First-principles data

At the r²SCAN+rVV10 level, Re3Se4Cl (space group P-1) shows a Pugh's ductility index (B/G) of 1.62, a longitudinal sound velocity vL of 2.80 km s⁻¹, a shear wave velocity of 1.63 km s⁻¹, an average sound speed v_avg of 1.81 km s⁻¹, a Debye temperature of 191 K and a minimum lattice thermal conductivity of 0.43 W/mK.
At the r²SCAN with HSE06 band edges level, Nb vacancy in Sr2NbN3 (space group C2/c) (in the growth that favours it most) shows a formation energy E_f of the defect with charge +3 for a Fermi level at the top of the valence band of -0.20 eV, a formation energy E_f of the defect with charge +2 for a Fermi level at the top of the valence band of 1.03 eV, a formation energy E_f of the defect with charge +1 for a Fermi level at the top of the valence band of 1.71 eV, a formation energy E_f of the defect with charge 0 for a Fermi level at the top of the valence band of 3.37 eV, a formation energy E_f of the defect with charge -1 for a Fermi level at the top of the valence band of 5.77 eV and a formation energy E_f of the defect with charge -2 for a Fermi level at the top of the valence band of 8.32 eV.
At the r2SCAN meta-GGA level, Ca(OH)F (space group Pmn21) shows a calculated minimum vertical gap between the valence and conduction bands of 5.76 eV.
At the r²SCAN+U and HSE06 level, MnH2CPO6 (space group C2/m, no. 12) shows a highest LO frequency of the IR-active modes of 3262 cm-1.
At the r²SCAN+D3(BJ)-ATM level, Be3CdSe2Te2 (space group Fmm2, no. 42) shows a one-third of the trace of the high-frequency dielectric tensor of 6.603 and a static refractive index n(0) averaged over directions of 2.570.
At the r2SCAN meta-GGA level, CoSn-type iron monostannide shows a per cent change in a-axis length for a unit-cell volume change of 1 per cent of 0.30 and a percent c-axis strain at 1% volumetric strain of 0.39.
According to HSE06 hybrid DFT, an Ag-site vacancy in CaAg2O4 (space group I4_1/a, no. 88) has a trap level Et − Ev (3+/2+) of 0.32 eV, a trap depth Ec − Et (3+/2+) of 2.16 eV, a trap level Et − Ev (2+/+) of 1.11 eV, a trap depth Ec − Et (2+/+) of 1.37 eV, a trap level Et − Ev (+/0) of 1.67 eV and a trap depth Ec − Et (+/0) of 0.81 eV.
At the HSE06+BSE level, strontium dioxide (space group Cmcm, no. 63) shows a ground-state direct-exciton binding energy of 2.805 eV.